Computed values

* Ge7 Ni16 Y6 in No. 225: r2SCAN formation energy from the elements -0.55 eV atom⁻¹